DFT results

Task: estimate the r2SCAN+rVV10 with HSE06 band edges result for F on Te's site in AgCuZnSnTe4 (space group I-4) (in the growth that favours it most) (remark: further charges may be stable).
Answer: ΔHf (EF = E_VBM + Eg/2) 1.71 eV

Q: What does r2SCAN+rVV10 give for MgCuCl₄ (space group P2₁/c)?
A: The energy above the ground-state hull is 25 meV per atom, the cohesive energy Ec is 3.36 eV/atom and the density is 3.00 g/cc.

Task: estimate the HSE06 result for In₂MgF₄ (space group C2/c).
Answer: theoretical lowest direct bandgap 1.92 eV and theoretical fundamental gap including spin–orbit effects 1.79 eV

Task: estimate the PBEsol result for Ag2SiSTe2 (space group Cmc21).
Answer: lowest zone-center optical phonon frequency (negative if imaginary) 24.35 1/cm, mean phonon thermal conductivity κph at a temperature of 300 K 0.415 W/(m·K) and mean κ_lat of the monoisotopic crystal at T = 300 K 0.417 W/(m·K)